Computed values

KVOF<sub>3</sub> (space group C2/m) by r2SCAN+U → B<sub>0</sub> 36 GPa